Computed values

C3SiTa4 (P63/mmc) was studied in r²SCAN, where its volume of the conventional unit cell equals 198.2 Å³, its number of atoms in the cell equals 16 and its volume per atom equals 12.39 Å³.
Ga6IrY (P4/mmm) was studied in r²SCAN, where its unit cell volume (8 atoms) equals 145.5 Å³.